According to r²SCAN, the (110) surface of half-Heusler NiMnSb in F-43m (8.2 Å film) has a computed band gap of 0.00 eV. When bulk NiMnSb (C1_b half-Heusler, F-43m) is measured, the band gap is 0 eV (metallic, no gap).